Q: What does r²SCAN+rVV10 give for MgAl2SiN4 (space group Pmn21)?
A: The magnetic moment is 0.00 μB/formula unit.

Q: What does r²SCAN give for intermetallic Zr₂Cu₂In (space group No. 65)?
A: The magnetic moment is 0.00 μB/formula unit.